Simulation summary

Q: What does r²SCAN give for Mg2MnPd9 (P4/mmm)?
A: The states at the Fermi level per eV per atom of its element (Mn 3d) is 0.27 and the states at the Fermi level per eV per atom of its element (Pd 4d) is 0.99.

Q: What does HSE06 give for a pair made of a missing O atom and interstitial H in rutile GeO₂?
A: The binding energy (positive if they attract) (Fermi level at the valence band's top) is -0.50 eV.

Task: estimate the PBEsol result for CoTi₂ (I4/mmm, #139) (at 2 GPa).
Answer: lowest optical phonon at the zone centre (negative if imaginary) 193.2 cm⁻¹

Q: What does MACE-MPA-0 (machine-learned potential) give for AlGa₂As₃ (Cm, #8)?
A: The volume is 24 Å³ per atom.

Task: estimate the r²SCAN result for PdNi₃Co₂ (R-3m, #166).
Answer: plasma frequency 6.24 eV, rms Fermi velocity 4.30 ×10⁵ m/s, resistivity times mean free path 7.10 ×10⁻¹⁶ Ω m², lowest plasma frequency 5.11 eV, highest plasma frequency 6.74 eV and resistivity times mean free path along best axis 5.63 ×10⁻¹⁶ Ω m²

Task: estimate the HSE06 result for Na2MnCl5 (Cmcm).
Answer: sizes of the largest moments within atomic spheres (Mn) 3.73 μB

Task: estimate the r²SCAN result for CuPd₄Sr₂Si₃ (P-4m2, #115).
Answer: resistivity times mean free path along worst axis 25.4 ×10⁻¹⁶ Ω m²

Q: What does HSE06 give for Ga₂Al₂Ti₂Lu (Imm2, #44)?
A: The volume is 18 Å³ per atom.

Q: What does r²SCAN+U give for V₄Nb₄Ti₂O₁₁ (C2/m, #12)?
A: The volume is 11 Å³ per atom.

Task: estimate the HSEsol result for ordered In₀.₈Al₀.₂P(100) (I-4m2, #119) (4.1 Å film) (remark: doubtful: it includes the strain energy of another functional's geometry).
Answer: surface energy 0.6 J/m²

Q: What does PBEsol give for ordered Rb₀.₅K₀.₅BrF (Cmcm, #63) (-1.5% biaxial strain in the (100) plane)?
A: The volume is 24 Å³ per atom.

Task: estimate the r²SCAN+rVV10 result for Ag₂TlRbCl₆ (R3, #146).
Answer: electron density of states mass 0.67 m_e, effective density of conduction states at 300 K 1.4e+19 per cm³, distance to the next conduction band 2.52 eV, hole mass 2.1 m_e, hole density of states mass 7.5 m_e and effective density of valence states at 300 K 5.2e+20 per cm³

Q: What does LDA give for P substituting for As in Cu3AsS2Se2 (Fmm2) (1 in 4)?
A: The density of states within about 0.4 eV of the Fermi level is 0.287 states/eV per atom.

Task: estimate the r²SCAN+U and HSE06 result for CoRb₂F₄ (I4/mmm, #139).
Answer: strongest infrared line 224 cm-1, strongest infrared line's intensity 335 km/mol, total infrared intensity 1226 km/mol and highest polar longitudinal frequency 448 cm-1

Task: estimate the r²SCAN result for Cr2FeIr9 (P4/mmm).
Answer: electrons per atom (filled shells, Cr 3d) 5.0, band centre from the Fermi level (filled shells, Cr 3d) -2.55 eV, electrons per atom (filled shells, Fe 3d) 6.5, band centre from the Fermi level (filled shells, Fe 3d) -3.76 eV, electrons per atom (filled shells, Ir 5d) 7.9 and band centre from the Fermi level (filled shells, Ir 5d) -3.70 eV

Q: What does r²SCAN give for Si₃Te₂O₁₂ (R-3, #148)?
A: The density is 3.92 g/cm³, the energy above competing phases is 42 meV/atom and the cohesive energy is 5.09 eV/atom.